Calculated properties

Calculations on VNi2Cu (space group P4/mmm) with r2SCAN meta-GGA yield a small-sphere absorption in water over the 400–700 nm range of 11 μm²/μm³ and a small-sphere absorption in water over the 700–1350 nm range of 4.0 μm²/μm³.
Calculations on LaAuAl6 (space group P4/mmm) with r2SCAN meta-GGA yield a small-sphere absorption in water over the 400–700 nm range of 11 μm²/μm³ and a small-sphere absorption in water over the 700–1350 nm range of 4.7 μm²/μm³.